First-principles data

crystal & symmetry & theory & remark & quasi-particle pole strength at the valence band top & Z(CBM) \\
\hline
half-Heusler BiNiTm & - & GW (G0W0@HSE06) & 4f levels left out & 0.79 & 0.75 \\
tetragonal SnHgAg₂S₄ & I4̄2m & GW (G0W0@HSE06) & - & 0.76 & 0.80 \\